DFT results

compound  space group  system  functional  remark  total energy with respect to the ferromagnetically initialized calculation [meV per Cr atom]
CrMgRbCsH6  P3m1  ferromagnetic (0001) sheets with alternating magnetization  DFT-HSE06  doubtful: it includes the strain energy of another functional's geometry  -1.36